ilmenite SnZnO3 | AMSET without the carriers' screening of phonons (r2SCAN's bands fitted to HSE06's, with spin-orbit coupling) | mobility of electrons at 900 K by AMSET 22 cm²/(V s) | peak power factor with electrons at 900 K by AMSET 2.6 μW/(cm K²) | Seebeck coefficient with 10¹⁹ electrons per cm³ at 900 K by AMSET -245 μV/K | peak figure of merit with electrons at 900 K for an assumed lattice 0.19 | mobility of electrons at 900 K by AMSET along the second-best axis 22 cm²/(V s) | rate at which polar phonons scatter electrons in the pure crystal at 900 K 305.4 per ps
paracostibite CoSbS, temperature: 900, bands: hse06, carriers: electrons, doping: 19 | AMSET without the carriers' screening of phonons (r2SCAN's bands fitted to HSE06's, with spin-orbit coupling) | mobility of electrons at 900 K by AMSET 10 cm²/(V s) | mobility of electrons at 900 K by AMSET along the second-best axis 8 cm²/(V s) | share of polar phonons in the pure crystal's scattering of electrons at 900 K 85 % | rate at which polar phonons scatter electrons in the pure crystal at 900 K 81.7 per ps | mobility with 10¹⁹ electrons per cm³ at 900 K by AMSET 9 cm²/(V s) | conductivity with 10¹⁹ electrons per cm³ at 900 K by AMSET 15 S/cm
ordered Mg0.75Hg0.25Te [P-43m, No. 215] | AMSET without the carriers' screening of phonons (r2SCAN's bands fitted to HSE06's, with spin-orbit coupling) | mobility of electrons at 900 K by AMSET 41 cm²/(V s) | peak power factor with electrons at 900 K by AMSET 6.5 μW/(cm K²) | Seebeck coefficient with 10¹⁹ electrons per cm³ at 900 K by AMSET -276 μV/K | peak figure of merit with electrons at 900 K for an assumed lattice 0.43 | mobility of electrons at 900 K by AMSET along the second-best axis 41 cm²/(V s) | rate at which polar phonons scatter electrons in the pure crystal at 900 K 198.4 per ps
ScNbO2(SeO3)2 [P21/c] | AMSET without the carriers' screening of phonons (r2SCAN's bands fitted to HSE06's, with spin-orbit coupling) | mobility of electrons at 900 K by AMSET 0.0 cm²/(V s) | peak power factor with electrons at 900 K by AMSET 0.1 μW/(cm K²) | Seebeck coefficient with 10¹⁹ electrons per cm³ at 900 K by AMSET -563 μV/K | peak figure of merit with electrons at 900 K for an assumed lattice 0.01 | mobility of electrons at 900 K by AMSET along the second-best axis 0.0 cm²/(V s) | rate at which polar phonons scatter electrons in the pure crystal at 900 K 1130.3 per ps